First-principles data

[r²SCAN+U] CsBe2PuF8 [C2]: volume of the unit cell = 380.9 Å³, number of formula units Z = 2
[DFT (r2SCAN)] PdRuLiSb [P4/nmm]: volume of the unit cell = 120.1 Å³, number of formula units Z = 2
[SG4] La2CdCu [Amm2]: volume of the unit cell (8 atoms) = 210.7 Å³
[TPSS] BaAg2As2 [I4/mmm]: volume of the unit cell (Z = 2) = 234.2 Å³
[hybrid DFT (HSE06)] MgCd2Hg2Te5 [Imm2]: volume of the unit cell (20 atoms) = 700.2 Å³, volume per atom = 35.01 Å³
[DFT (r2SCAN)] La₂Sr₂O₅ [C2/m]: volume of the unit cell = 310.5 Å³, number of atoms in the cell = 18
[DFT-LDA] Cu₄BaP₂ [Cmmm]: volume of the unit cell (14 atoms) = 227.1 Å³
[r²SCAN+D3(BJ)] V₆Te₃Se [Amm2]: volume of the unit cell = 368.1 Å³, number of atoms in the cell = 20, volume per atom = 18.41 Å³
[HSE06+D3] Ta2W2O11 [R-3m]: volume of the unit cell (hexagonal axes, Z = 3) = 709.4 Å³
[PET-MAD-S 1.6 (machine-learned potential)] Zr6NiZn [Pm-3]: volume of the unit cell = 161.5 Å³, number of formula units Z = 1
[r²SCAN+D4] TiCu₄S₄ [I-42m]: volume of the unit cell (18 atoms) = 305.1 Å³, volume per atom = 16.95 Å³
[DFT (r2SCAN)] Pb4CuO5 [P21/m]: volume of the unit cell (Z = 2) = 418.4 Å³
[SevenNet-0 (machine-learned potential)] MoZr₂Ge₂ [P4/mbm]: volume of the unit cell (Z = 2) = 180.8 Å³
[DFT (r2SCAN)] In₆O [R-3m]: volume of the unit cell (hexagonal axes) = 1285 Å³, number of formula units Z = 6, volume per atom = 30.60 Å³
[GFN1-xTB (tight binding)] InGa4P2As3 [Imm2]: volume of the unit cell = 472.9 Å³, number of atoms in the cell = 20
[hybrid DFT (HSE06)] Mo₅MgTe₈ [F-43m]: volume of the unit cell (Z = 4) = 1472 Å³
[PBE+D3(BJ)] In₃Ag₂Au [Amm2]: volume of the unit cell (12 atoms) = 244.4 Å³, volume per atom = 20.37 Å³
[MACE-MPA-0 (machine-learned potential)] WMo7N8 [P-6m2]: volume of the unit cell = 159.0 Å³, number of atoms in the cell = 16
[DFT (r2SCAN)] SnIrHf [Pnma]: volume of the unit cell (12 atoms) = 231.8 Å³, volume per atom = 19.32 Å³
[r²SCAN+rVV10] dicobalt nitride (Co₂N) [Pbcn]: volume of the unit cell = 105.4 Å³, number of formula units Z = 4
[r²SCANh] Bi₂Sr₂Ba₂O₉ [P-3m1]: volume of the unit cell = 243.9 Å³, number of atoms in the cell = 15
[r²SCAN+rVV10] SnNaP [R3m]: volume of the unit cell (hexagonal axes) = 228.0 Å³, number of formula units Z = 3
[PBE0] strontium hexafluorozirconate (SrZrF₆) [Cmme]: volume of the unit cell = 443.8 Å³, number of formula units Z = 4
[PET-OMat-S (machine-learned potential)] SnGeN2 [R-3m]: volume of the unit cell (hexagonal axes) = 169.4 Å³, number of atoms in the cell = 12, volume per atom = 14.11 Å³
[r²SCAN0] MoLaO₄ [C2/c]: volume of the unit cell (24 atoms) = 325.4 Å³
[DFT (PBE)] ScCsCl₃ [P6₃/mmc]: volume of the unit cell = 303.8 Å³, number of atoms in the cell = 10, volume per atom = 30.38 Å³
[PET-OMat-S (machine-learned potential)] VHfN₂ [P-6m2]: volume of the unit cell (Z = 1) = 48.69 Å³
[GFN1-xTB (tight binding)] RuCo4Si10 [Immm]: volume of the unit cell = 427.4 Å³, number of formula units Z = 2
[PBEsol+U] Ti₃N₂O₃ [Cmcm]: volume of the unit cell (Z = 4) = 374.6 Å³
[DFT (r2SCAN)] U3Co2Ni4 [P-1]: volume of the unit cell (Z = 2) = 256.0 Å³
[MACE-MPA-0 (machine-learned potential)] AlIn₂P₂As [P3m1]: volume of the unit cell (6 atoms) = 152.2 Å³
[MACE-MPA-0 (machine-learned potential)] Cs2HgSnS4 [C2]: volume of the unit cell = 541.5 Å³, number of formula units Z = 2